Task: estimate the PBEsol result for Hg2SeTe (space group Pmc21).
Answer: cell volume 254.4 Å³ and number of atoms in the cell 8

Task: estimate the SevenNet-l3i5 (machine-learned potential) result for Al3Ga2N4As (space group R3m) (remark: doubtful: it relaxed to a cell whose proportions differ from the given one's by over 8%).
Answer: cell volume (hexagonal axes) 374.9 Å³, number of formula units Z 3 and volume per atom 12.50 Å³

Task: estimate the PBEsol result for RaS₂ (radium sulfide) (space group #15).
Answer: cell volume 365.8 Å³ and number of formula units Z 4

Q: What does HSE06 give for Ga₂AlIn₂Sb₅ (gallium aluminum indium antimonide) (space group #160)?
A: The cell volume (hexagonal axes) is 942.9 Å³ and the number of atoms in the cell is 30.

Q: What does HSE06 give for PbGaAlS₄ (lead gallium aluminum sulfide) (space group #125)?
A: The cell volume (Z = 2) is 329.9 Å³.

Task: estimate the r2SCAN result for Pd2HfSb (space group P4/mmm).
Answer: cell volume (4 atoms) 74.56 Å³ and volume per atom 18.64 Å³

Q: What does r2SCAN give for YAg₃O (yttrium silver oxide) (space group #129)?
A: The cell volume is 182.3 Å³ and the number of formula units Z is 2.

Task: estimate the PBEsol result for GeSi4 (space group C2/m).
Answer: cell volume 410.5 Å³ and number of formula units Z 4

Q: What does PBEsol give for Lu2Ni2In (space group P4/mbm)?
A: The cell volume is 181.2 Å³, the number of formula units Z is 2 and the volume per atom is 18.12 Å³.

Task: estimate the PET-MAD-S 1.6 (machine-learned potential) result for In₂TaVO₈ (indium tantalum vanadium oxide) (space group #38).
Answer: cell volume 340.1 Å³, number of formula units Z 2 and volume per atom 14.17 Å³

Q: What does PBE give for CaMgV₂P₄ (calcium magnesium vanadium phosphide) (space group #123)?
A: The cell volume is 138.3 Å³, the number of atoms in the cell is 8 and the volume per atom is 17.28 Å³.

Task: estimate the PET-OMAD-S (machine-learned potential) result for Ti2MoGe2 (space group P4/mbm).
Answer: cell volume (Z = 2) 152.0 Å³